PBEsol, harmonic predicts that SrP2N4 (#40) has a ZPE (PBEsol) of 98.8 meV/atom and a S_vib (298 K, PBEsol) of 102.2 J/(mol K).
PBEsol, harmonic predicts that BaPa2O6 (#123) has a ZPE (PBEsol) of 47.6 meV/atom, a S_vib (298 K, PBEsol) of 244.8 J/(mol K) and a vibrational heat capacity at 298 K from PBEsol harmonic phonon calculations of 192.6 J/(mol K).
PBEsol, harmonic gives CsLi3Hg2S4 (#119) a ZPE (PBEsol) of 34.5 meV/atom, a S_vib (298 K, PBEsol) of 356 J/(mol K) and a vibrational heat capacity at 298 K from PBEsol harmonic phonon calculations of 229 J/(mol K).
PBEsol, harmonic predicts that KLiBe2H6 (#5) has a ZPE (PBEsol) of 143.7 meV/atom, a S_vib (298 K, PBEsol) of 124 J/(mol K) and a vibrational heat capacity at 298 K from PBEsol harmonic phonon calculations of 124 J/(mol K).